r2SCAN gives Co4BaGe6 (I-42m) a Ba 5d contribution to N(EF) in states per eV per Ba atom of 0.20, a Co 3d contribution to N(EF) in states per eV per Co atom of 0.70, a Ge 4s contribution to N(EF) in states per eV per Ge atom of 0.018 and a Ge 4p contribution to N(EF) in states per eV per Ge atom of 0.20.
HSE06 predicts that ScAg2BO4 (I-4) (under +2.4% shear between [100] and [001]) has a calculated bandgap of 2.4 eV.
r2SCAN gives Ca2Pt4Al3 (Cmce) a plasma energy ħω_p of 3.70 eV, an rms band velocity at the Fermi level of 5.28 ×10⁵ m/s, a ρ0λ product of 20.5 ×10⁻¹⁶ Ω m², a minimum unscreened plasma frequency of 3.55 eV, a maximum plasma frequency of 3.84 eV and an electrical resistivity times electron mean free path (ρ·λ) for transport along the best axis of 18.6 ×10⁻¹⁶ Ω m².
PBEsol gives ZnBa3As2O (P4/mmm) an average volume per atom of 32 Å³ per atom.
r2SCAN gives a silicon substitutional on oxygen in melt-quenched amorphous Al2HfO5 (mean across sites) (remark: the same calculation in HSE06 failed its lab check; a learned potential made the glass) a (+2/+1) level relative to the valence band maximum of 3.30 eV, a (+1/0) level relative to the valence band maximum of 2.93 eV, a (0/-1) level relative to the valence band maximum of 3.68 eV, a (-1/-2) level relative to the valence band maximum of 3.53 eV, a (+2/0) level relative to the valence band maximum of 3.11 eV and a (0/-2) level relative to the valence band maximum of 3.61 eV.
r²SCAN+U gives Cr3W(PO4)6 (P1) an effective DOS Nv (T = 300 K) of 5.1e+20 cm⁻³, an energy separation to the next valence band of the same spin of 0.01 eV and a ΔE to VB top of opposite spin of 0.48 eV.
r²SCAN+U gives Mo2O3 (R-3c) (T/K = 600) an upper cut-off frequency enclosing 50% of the integrated spectral thermal conductivity κ(ω) of 73 cm⁻¹ and an upper cut-off frequency enclosing 90% of the integrated spectral thermal conductivity κ(ω) of 188 cm⁻¹.
r2SCAN predicts that trigonal K2GeF6 has a Fröhlich coupling constant α for electrons of 5.44, an electron polaron binding energy of 215 meV, an electron polaron effective mass of 3.3 m₀ and an average LO phonon energy of 37 meV.
r²SCAN+rVV10 gives SnTl4Se4 (P21/c) an effective mass mn* for electrons 7° away from [101] of 0.42 m₀, an electron effective mass along the b axis of 0.73 m₀ and an electron m* at 25° relative to the a axis of 2.4 m₀.
PBEsol predicts that an oxygen substitutional on hydrogen in NiLiH3 (Pm-3m) (1/24 substitution) has an average of the 2 shortest interatomic distances from the doping site of 1.829 Å and an atomic volume change ΔΩ/Ω0 of 2.476 %.
r2SCAN gives ordered LaNiSb0.5P0.5 (P-6m2) a La 5d contribution to N(EF) in states per eV per La atom of 0.76, a La 4f contribution to N(EF) in states per eV per La atom of 0.048, a Ni 3d contribution to N(EF) in states per eV per Ni atom of 0.25, a Sb 5s contribution to N(EF) in states per eV per Sb atom of 0.005, a Sb 5p contribution to N(EF) in states per eV per Sb atom of 0.20 and a P 3p contribution to N(EF) in states per eV per P atom of 0.096.
DD-PBE0 gives RbP3 (I4/mcm) a calculated bandgap of 2.5 eV.
HSE06 predicts that lithium at an interstitial site in rock-salt MgS has a (+1/0) level relative to the valence band maximum of 3.78 eV and a (+1/0) level's depth below the conduction band minimum of 0.02 eV.
r2SCAN predicts that Ag2Mg10Sr (Fmmm) has a Mg–Ag nearest-neighbor distance of 2.87 Å, a minimum Mg–Mg interatomic distance of 2.88 Å and a Sr–Mg nearest-neighbor distance of 3.59 Å.
PBEsol predicts that Al2CuLiSe2S2 (P-4) (superlattice, 2/2 stacking) has a formation energy per atom of -0.9 eV/atom.
r2SCAN gives Mn2Li14S9 (P-3) an energy separation to the next valence band of the same spin of 0.02 eV.